r2SCAN gives a self-trapped hole polaron in CdGeN2 (I-42d) (remark: no self-trapped carrier was found) a stabilisation energy of the self-trapped state of 0.00 eV. r2SCAN+rVV10 predicts that a self-trapped hole in BaCaZnP2 (Cmc21) (remark: no self-trapped carrier was found) has a stabilisation energy of the self-trapped state of 0.00 eV.